Computed values

crystal, theory, remark, optical dielectric constant, static permittivity εs
amorphous Ta0.89Hf0.11O2.45, r²SCAN+rVV10, a learned potential made the glass, 4.22, 18.6